Computed values

AMSET without the carriers' screening of phonons (r2SCAN's bands fitted to HSE06's, with spin-orbit coupling) run on rhombohedral NaSbTeSe (R3m, rhombohedral), temperature: 900, bands: hse06, carriers: holes, doping: 19 finished: Seebeck coefficient with 10¹⁹ holes per cm³ at 900 K by AMSET = 590 μV/K, peak power factor with holes at 900 K by AMSET = 26.8 μW/(cm K²), peak power factor with holes at 900 K by AMSET along the best axis = 33.8 μW/(cm K²), ratio of the best axis's peak power factor with holes at 900 K by AMSET to the worst axis's at that doping = 2.6, peak figure of merit with holes at 900 K for an assumed lattice = 1.40